DFT results

Formula & Symmetry & Functional & Bulk elastic modulus [GPa] \\
\hline
La$_2$Ni$_4$Al$_5$ & Fmmm, No. 69 & r²SCAN & 100 \\